Li<sub>2</sub>SeO<sub>4</sub>·H<sub>2</sub>O [P2<sub>1</sub>] by r2SCAN meta-GGA → maximum energy harvesting figure of merit 4.4 GPa